Calculated properties

C₄H₁₄Cl₄HgN₂ in P2₁/c | r2SCAN+rVV10 | shear modulus μ 8.1 GPa | Young's modulus (Y) 21.6 GPa | Poisson's coefficient ν 0.34 | ρ_calc 2.68 g/cm³ | B 21.5 GPa | Ranganathan–Ostoja-Starzewski anisotropy index 1.2
cadmium indium sulfide (CdIn₂S₄) in Fd3̄m | r²SCAN | average net Bader charge per Cd atom 0.97 e | average net Bader charge per In atom 1.47 e | average net Bader charge per S atom -0.98 e
Co₂FeTa₂V in C2/m | PET-OMat-S (machine-learned potential) | formation energy -0.3 eV atom⁻¹
K₂Zn(H₂P₂O₇)₂·2H₂O in P1̄, K monovacancy, defect formation energy minimized over growth conditions | r2SCAN with HSE06 band edges (remark: further charges may be stable) | defect formation energy ΔHD,q (q = 0, EF = EV) 1.60 eV | defect formation energy ΔHD,q (q = -1, EF = EV) 3.67 eV
AuNa₂ in I4/mcm, CB electrons | r2SCAN + spin-orbit coupling (remark: The undoped crystal's own electrons and holes change the coefficient by 10 μV/K or more up to 10²¹ per cm³ at 300 K, up to 10²¹ at 600 K and up to 10²¹ at 900 K, and the second set's often at heavier doping and lower temperature too. Those values hang on the overlap, and on giving electrons and holes the same relaxation time. r2SCAN can close a real gap) | maximum PF/τ at 300 K 0.31 ×10¹⁰ W/(m K² s) | maximum PF/τ at 600 K 0.82 ×10¹⁰ W/(m K² s) | maximum PF/τ at 900 K 1.7 ×10¹⁰ W/(m K² s)
Ru₀.₅Co₀.₅Si in P2₁3, randomly mixed alloy | r²SCAN | ρ_calc 7.56 g/cm³
SbP5 in Cm, -4.5% biaxial strain in the (001) plane, other dimensions held | rev-vdW-DF2 | near-Fermi-level density of states (DOS, window half-width ≈ 0.2 eV) 0.243 states/eV per atom | strain energy per atom 39.86 meV per atom | average in-plane stress (tensile positive) -7.415 GPa
thorium sesquicarbide (Th₂C₃) in I4̄3d, (110) facet | RPBE | Ead of N using RPBE -2.11 eV